Simulation summary

compound, symmetry, method, remark, result
tetragonal Al2 Ba1 Ge2, "I4/mmm, No. 139", r²SCAN, doubtful: it relaxed to a cell whose proportions differ from the given one's by over 8%, unit-cell volume 237.2 Å³; number of formula units Z 2
monoclinic Cr1 Na2 Se4 Ti1, "P2/m, No. 10", GGA-PBEsol, -, cell volume V (8 atoms) 164.3 Å³; volume per atom 20.54 Å³